First-principles data

Hf4Mo (C2/m) | r²SCAN | minimum distance from Mo to any other atom: 2.683 Å